DFT results

Crystal & Space group & Method & Result \\
\hline
half-Heusler TiPtGe & F-43m, cubic & GGA-PBEsol & cell volume V 207.4 Å³; number of formula units Z 4 \\
CoCrS$_2$Br$_2$ & P2$_1$/m, monoclinic & rev-vdW-DF2 & cell volume V (12 atoms) 249.2 Å³ \\
TaS$_2$ & P-3m1, trigonal & GGA-PBE & cell volume V (Z = 1) 66.60 Å³ \\
Pd$_3$Cd & P6$_3$/mmc, hexagonal & PET-MAD-S 1.6 (machine-learned potential) & cell volume V (Z = 2) 127.2 Å³ \\
Sr$_3$Pd$_3$GaSn$_2$ & Amm2, orthorhombic & PET-OMAD-S (machine-learned potential) & cell volume V (Z = 2) 412.9 Å³ \\
Ir$_2$TeI$_4$ & P-1, triclinic & r2SCAN+D4 & cell volume V 437.9 Å³; number of formula units Z 2 \\
NaS$_2$ & I-42d, tetragonal & RPBE+D3 & cell volume V 1104 Å³; number of atoms in the cell 48; volume per atom 23.01 Å³ \\
B$_4$N$_2$AsSb & P-4m2, tetragonal & r²SCAN & cell volume V (Z = 1) 83.87 Å³ \\
AgBGeO$_4$ & I-4, tetragonal & MS-PBEl & cell volume V (14 atoms) 171.1 Å³; volume per atom 12.22 Å³ \\
Pd5Se4 & P21/c & r²SCAN & cell volume V 338.6 Å³; number of formula units Z 2 \\
LaKO2 & P63/mmc & SevenNet-0 (machine-learned potential) & cell volume V (8 atoms) 178.3 Å³ \\
ReMoO6 & P4212 & DFT-LDA & cell volume V 207.4 Å³; number of atoms in the cell 16; volume per atom 12.96 Å³ \\